With r²SCAN, we obtain for Sb3Sn3Y10 in No. 189 an average QTAIM charge of Y of 1.32 e, an average QTAIM charge of Sn of -2.28 e and an average QTAIM charge of Sb of -2.12 e.
With r²SCAN+U shifted to the HSE06 gap, we obtain for Al2FeO4 in No. 74 an a-axis refractive index at 589 nm of 1.85, a refractive index n_b at 589 nm of 1.85 and a refractive index n_c at 589 nm of 1.84. In experiments on Al2FeO4 (hercynite, Fd-3m), the refractive index is 1.835 (at 589 nm). In experiments on Al2FeO4 (spinel, Fd-3m), the refractive index is 1.83 (at 589 nm).
With rev-vdW-DF2, we obtain for Cl6CsMg2Rb in No. 225 an electron effective mass of 0.35 m_e.
Calculations on neutral He in an interstitial position (He_i) in AlCr4W in No. 216 (24-atom cell, from the pure elements) with SCAN+rVV10 (remark: doubtful: it includes the strain energy of another functional's geometry) yield an E_f of 4.99 eV.
Calculations on K2Bi8Se13 in C2/m (at 300 K) with r²SCAN+rVV10 yield a percentage ratio of third-order to harmonic forces under classical thermal sampling of 21, a percentage contribution of four-phonon processes to the scattering of heat-carrying phonons of 7 and an off-diagonal contribution to lattice thermal conductivity in percent of 24.
Calculations on C6H20Cl2N4O4S in No. 15 with r²SCAN+rVV10 yield an average Bader volume per C atom of 8.8 Å3, an average Bader volume per H atom of 4.8 Å3, an average Bader volume per O atom of 16.8 Å3, an average Bader volume per N atom of 10.8 Å3, an average Bader volume per S atom of 3.6 Å3 and an average Bader volume per Cl atom of 30.0 Å3.
Calculations on MnRu4Sc3 in No. 123 with r²SCAN yield a ρλ along the worst axis of 16.8 ×10⁻¹⁶ Ω m².
With r²SCAN with spin–orbit coupling, we obtain for conduction electrons in BiCuOTe in No. 129 (remark: The undoped crystal's own electrons and holes change the coefficient by 10 μV/K or more up to 10²⁰ per cm³ at 300 K, up to 10²⁰ at 600 K and up to 10²¹ at 900 K, and the second set's often at heavier doping and lower temperature too. Those values, of which some even have their sign reversed, hang on the overlap, and on giving electrons and holes the same relaxation time. r2SCAN can close a real gap. HSE06 gives these bands a gap of 0.20 eV) a Seebeck coefficient at 600 K and a carrier concentration of 1e+18 cm⁻³ of -12 μV K⁻¹, a Seebeck coefficient at 600 K and a carrier concentration of 1e+19 cm⁻³ of -17 μV K⁻¹, a Seebeck coefficient at 600 K and a carrier concentration of 1e+20 cm⁻³ of -66 μV K⁻¹ and a Seebeck coefficient at 600 K and a carrier concentration of 1e+21 cm⁻³ of -74 μV K⁻¹.
With r²SCAN, we obtain for Co2Ti3Zn3 in No. 189 a volume-normalised absorption cross-section of a small spherical particle in water over 400–700 nm of 12 μm²/μm³ and a volume-normalised absorption cross-section of a small spherical particle in water over 700–1350 nm of 4.7 μm²/μm³.
With r²SCAN, we obtain for InPtY in No. 189 an average Bader volume per Y atom of 15.3 Å3, an average Bader volume per Pt atom of 28.1 Å3 and an average Bader volume per In atom of 21.6 Å3.
With r²SCAN, we obtain for C2CoTh2 in No. 139 a maximum local moment m_max of 1.46 Bohr magnetons, a J_s of 0.00 T, a Fermi-level spin polarization magnitude of 0.00 % and an energy advantage of parallel spin alignment over the best alternative arrangement of -27 meV per magnetic atom.
Calculations on C8H7BrO4 in No. 14 with r²SCAN+rVV10 shifted to the HSE06 gap yield a direct absorption edge (α = 1 μm⁻¹) of 2.95 eV, a computed absorption edge offset above E_g of 0.00 eV, a direct absorption edge (α = 10 μm⁻¹) of 3.04 eV, a linear absorption coefficient (direct transitions, 589 nm) of 0.00 per μm and an ideal solar cell efficiency for a 0.5 μm thick absorber with direct absorption only of 5.2 %.
Calculations on CMo in No. 63 with PBEsol yield a minimum optical phonon frequency ω_min at the Γ point (imaginary modes negative) of 138.7 cm^-1.
With r²SCAN+rVV10, we obtain for a-In22.2Al11.7Zr5.1O61 (remark: a learned potential made the glass) a mass per unit volume of 5.71 g/cm3.
Calculations on Cu3HoO8Pb2Sr2 in No. 14 with r²SCAN yield a K/μ of 2.29, a longitudinal wave velocity of 4.62 km s⁻¹, a transverse wave speed c_T of 2.43 km s⁻¹, an average acoustic velocity of 2.71 km s⁻¹, a Debye characteristic temperature of 333 K and a minimum lattice thermal conductivity κ_min of 0.90 W/(m K).
With PET-MAD-S 1.6 (machine-learned potential), we obtain for O7SZn8 in No. 156 a V/N of 12.6 Å^3/atom.
With r²SCAN+rVV10, we obtain for LaAc3S6 in R-3 a 3p-projected electron count per S site in the occupied bands of 4.7 and a centroid of the occupied S 3p PDOS (E_VBM = 0) of -1.17 eV.
With r²SCAN with HSE06 band edges, we obtain for an In-on-Se antisite defect (InSe) in chalcopyrite CuInSe2 (in the growth that favours it most) a defect formation energy E^f for a mid-gap Fermi level of 1.76 eV.
Calculations on CeIr2Zn20 in Fd-3m with r²SCAN yield an E_f of -0.24 eV/atom.
Calculations on Pb at the Al position (PbAl) (site 1 of 4) in Al8CaSr3 in No. 156 (1 in 24) with r²SCAN yield a cell parameter a of 5.836 Å, a unit cell dimension c of 9.514 Å, an average nearest-neighbor distance at the 6-coordinate dopant site of 3.098 Å and a relative variation of the volume per atom of 1.467 %.
Calculations on ScNbMo4 in F-43m with r²SCAN yield an imaginary part of the interband dielectric function at 3 eV of 24 and an imaginary part of the interband dielectric function at 5 eV of 16.
With r²SCAN, we obtain for BiBrCl2S2Se2W2 in No. 1 an E_f of -0.85 eV/atom.
Calculations on AuCdSb in No. 186 (on the lattice of MgAuSb) with OFR2 yield an average DOS within approximately ±0.2 eV of the Fermi level of 0.322 states/eV per atom.
With optB88-vdW, we obtain for Magnéli phase O29W10 a computed E_gap of 0.00 eV.